{"formula": "La4Ge2SSe", "sg": "P2/m", "xc": "PBEsol", "volume of the conventional unit cell [Å³]": 223.4, "number of formula units Z": 1}
{"formula": "Ag₂ZnGeSSe₃", "sg": "Cm", "xc": "r²SCAN", "volume of the conventional unit cell (Z = 2) [Å³]": 382.2, "volume per atom [Å³]": 23.89}
{"formula": "Ge₃₁TcTe₈Se₂₄", "sg": "R3m", "xc": "r2SCAN+rVV10", "volume of the conventional unit cell (hexagonal axes) [Å³]": 4664, "number of atoms in the cell": 192, "volume per atom [Å³]": 24.29}
{"formula": "Ca₂HfSnO₆", "sg": "Amm2", "xc": "PBE", "volume of the conventional unit cell [Å³]": 278.8, "number of atoms in the cell": 20}
{"formula": "CaCu₄MgO₈", "sg": "I4̄", "xc": "r²SCAN", "volume of the conventional unit cell [Å³]": 286.4, "number of atoms in the cell": 28, "volume per atom [Å³]": 10.23}
{"formula": "Cs₂ZnSnTe₄", "sg": "I4̄2m", "xc": "r²SCAN", "volume of the conventional unit cell [Å³]": 626.8, "number of atoms in the cell": 16}
{"formula": "Rb₂MnSnS₄", "sg": "I4̄2m", "xc": "r2SCAN+rVV10", "volume of the conventional unit cell (16 atoms) [Å³]": 418.6, "volume per atom [Å³]": 26.16}
{"formula": "CsRb₂CoF₆", "sg": "P1̄", "xc": "PBE+U", "volume of the conventional unit cell [Å³]": 205.0, "number of atoms in the cell": 10, "volume per atom [Å³]": 20.50}
{"formula": "PbSnO₂", "sg": "R3m", "xc": "PET-MAD-S 1.6 (machine-learned potential)", "volume of the conventional unit cell (hexagonal axes, 12 atoms) [Å³]": 222.4, "volume per atom [Å³]": 18.53}
{"formula": "Sr₂NiZn", "sg": "R3m", "xc": "r2SCAN+rVV10", "volume of the conventional unit cell (hexagonal axes) [Å³]": 368.8, "number of formula units Z": 3}
{"formula": "SrTiO₃ (STO)", "sg": "C2/m", "xc": "r2SCANh", "volume of the conventional unit cell (60 atoms) [Å³]": 844.2, "volume per atom [Å³]": 14.07}
{"formula": "Bi₂SeO₆", "sg": "Ccce", "xc": "MACE-MPA-0 (machine-learned potential)", "volume of the conventional unit cell (36 atoms) [Å³]": 518.4}